Simulation summary

- Cs8Rb9O4 (P-3), wavelength: 633, thickness: 10: r²SCAN lowest of the three principal plasma energies 0.31 eV, second-largest principal plasma energy ħω_p as a fraction of the largest 1, photon-energy span of the optically clear window above the lowest-lying plasmon mode 2.01 eV, spectral reflectance at 633 nm 46 %, localized surface plasmon resonance quality factor −ε1/ε2 at 633 nm 1.08, CIE 1976 lightness (L*) 58